Simulation summary

According to PET-OMat-S (machine-learned potential), BaI2 in P-62m has a cell volume V (9 atoms) of 392.4 Å³. According to DFT-PBEsol, TaRuSb in F-43m has a cell volume V (12 atoms) of 229.6 Å³. According to DFT-PBEsol, Cs4TlSb3 in Pmm2 has a cell volume V of 373.1 Å³, a number of atoms in the cell of 8 and a volume per atom of 46.64 Å³. According to DFT-r2SCAN, RbGeCl3 in P2_1/m has a cell volume V of 312.4 Å³ and a number of atoms in the cell of 10. At the DFT-r2SCAN level, In4Bi in P-3m1 shows a cell volume V (Z = 1) of 139.2 Å³. At the PET-OMat-S (machine-learned potential) level, Mg2ScSn in P4/mmm shows a cell volume V (4 atoms) of 87.54 Å³. According to DFT-HSE06, MnZnO2 in P-4m2 has a cell volume V (Z = 1) of 50.79 Å³. At the r2SCAN+U level, Co2FeCl7 in C2/m shows a cell volume V (Z = 4) of 926.0 Å³ and a volume per atom of 23.15 Å³. At the PBEsol0 level, MgZnSe2 in I-42d shows a cell volume V of 382.9 Å³ and a number of formula units Z of 4. According to DFT-PBEsol, SrAl2B2O7 in R32 has a cell volume V (hexagonal axes) of 502.8 Å³ and a number of formula units Z of 3. According to DFT-r2SCAN, Cs2Fe2O3Se in Pma2 has a cell volume V of 357.6 Å³ and a number of atoms in the cell of 16. According to DFT-PBEsol, Ni12InSi3 in P4/mmm has a cell volume V (16 atoms) of 174.2 Å³. At the PET-OMat-S (machine-learned potential) level, Ti2PdAl3 in R-3m shows a cell volume V (hexagonal axes) of 286.8 Å³, a number of formula units Z of 3 and a volume per atom of 15.93 Å³. According to r2SCAN+rVV10, ZrSnSe2Te2 in P2/m has a cell volume V (Z = 1) of 178.4 Å³. At the DFT-PBE level, TlErS2 in R-3m shows a cell volume V (hexagonal axes, Z = 3) of 312.7 Å³. At the DFT-PBEsol level, CsRbCd2Sb2 in P4mm shows a cell volume V (6 atoms) of 206.4 Å³. According to DFT-HSE06, LiSrNbO4 in I-4 has a cell volume V of 205.9 Å³, a number of atoms in the cell of 14 and a volume per atom of 14.71 Å³. According to rev-vdW-DF2, CsAlS2 in C2/c has a cell volume V (16 atoms) of 491.7 Å³ and a volume per atom of 30.73 Å³. At the DFT-r2SCAN level, NbCd3 in Pm-3m shows a cell volume V (4 atoms) of 77.93 Å³. According to DFT-PBEsol, stannite Cu2CdSnSe4 in I-42m has a cell volume V (Z = 2) of 383.9 Å³. At the r2SCAN+D4 level, N2S3Cl2 in P1 shows a cell volume V of 164.3 Å³ and a number of atoms in the cell of 7. At the DFT-r2SCAN level, NiWP2 in P6_3/mmc shows a cell volume V (8 atoms) of 107.4 Å³. According to DFT-PBEsol, MoSi2-type Ti2Pd has a cell volume V (Z = 2) of 93.08 Å³ and a volume per atom of 15.51 Å³. According to r2SCANh, rhombohedral NaN3 has a cell volume V (hexagonal axes, 12 atoms) of 171.6 Å³.